Calculated properties

With r2SCAN+rVV10, we obtain for AgSn2Bi3 in R3m a volume of the unit cell (hexagonal axes) of 2321 Å³ and a number of atoms in the cell of 72.
With LDA, we obtain for thortveitite-type In2Ge2O7 in C2/m a volume of the unit cell (22 atoms) of 277.6 Å³ and a volume per atom of 12.62 Å³.
Calculations on Cs2TeI3Cl3 in No. 42 with PBEsol yield a volume of the unit cell (36 atoms) of 1385 Å³.
Calculations on V7Mo in No. 139 with PET-OMat-S (machine-learned potential) yield a volume of the unit cell (Z = 2) of 219.3 Å³.
Calculations on Pb2ScNbO6 in No. 148 with r²SCAN yield a volume of the unit cell (hexagonal axes) of 400.6 Å³ and a number of formula units Z of 3.
Calculations on TiVMo2N4 in P2/m with PBEsol yield a volume of the unit cell of 74.85 Å³ and a number of atoms in the cell of 8.
With PET-OMat-S+D3(BJ) (machine-learned potential), we obtain for Li2Ta2SeTe3 in No. 156 a volume of the unit cell of 162.6 Å³ and a number of formula units Z of 1.
Calculations on Y2FeZnC in No. 123 with vdW-DF3-opt1 yield a volume of the unit cell of 87.07 Å³ and a number of formula units Z of 1.
With r2SCAN+rVV10, we obtain for SrAgP in P63/mmc a volume of the unit cell of 137.7 Å³ and a number of atoms in the cell of 6.
With r2SCAN+rVV10, we obtain for Cs2CdU3S8 in No. 160 a volume of the unit cell (hexagonal axes) of 1411 Å³ and a number of atoms in the cell of 42.
With r²SCAN, we obtain for Ca2Cu2I in No. 166 a volume of the unit cell (hexagonal axes, Z = 3) of 387.1 Å³.
With r2SCAN-L, we obtain for CaPtN in No. 131 a volume of the unit cell (Z = 2) of 101.6 Å³.
Calculations on YSc3O in No. 14 with r²SCAN yield a volume of the unit cell of 414.0 Å³, a number of atoms in the cell of 20 and a volume per atom of 20.70 Å³.
With r²SCAN, we obtain for Mn2N in No. 129 a volume of the unit cell of 67.32 Å³ and a number of formula units Z of 2.
With r2SCAN+rVV10, we obtain for C10H12Br6N4O in No. 43 a volume of the unit cell of 3604 Å³ and a number of atoms in the cell of 264.
With PET-OMAD-S (machine-learned potential), we obtain for Zr4GaSi in No. 97 a volume of the unit cell (Z = 2) of 231.1 Å³ and a volume per atom of 19.26 Å³.
Calculations on ordered CdS0.5Te0.5 in No. 156 with AM05 yield a volume of the unit cell of 119.2 Å³, a number of atoms in the cell of 4 and a volume per atom of 29.79 Å³.
Calculations on PdAgCd2 in No. 225 with r²SCAN yield a volume of the unit cell (16 atoms) of 284.0 Å³ and a volume per atom of 17.75 Å³.
With PET-OMAD-S (machine-learned potential), we obtain for YIn3N4 in Pm-3m a volume of the unit cell of 104.9 Å³, a number of formula units Z of 1 and a volume per atom of 13.12 Å³.
Calculations on Na6MgCH4I8 in No. 216 with r²SCAN yield a volume of the unit cell of 2263 Å³ and a number of atoms in the cell of 80.
Calculations on Mn6CoNi3 in P4mm with SevenNet-l3i5 (machine-learned potential) yield a volume of the unit cell of 110.0 Å³, a number of formula units Z of 1 and a volume per atom of 11.00 Å³.
With r²SCAN, we obtain for KSc8Se6S6 in No. 164 a volume of the unit cell (Z = 1) of 554.8 Å³.
With MS2, we obtain for SnS3 in No. 129 a volume of the unit cell (Z = 2) of 174.9 Å³ and a volume per atom of 21.86 Å³.
Calculations on RuSe4 in C2/m with r2SCAN+rVV10 yield a volume of the unit cell (10 atoms) of 212.4 Å³.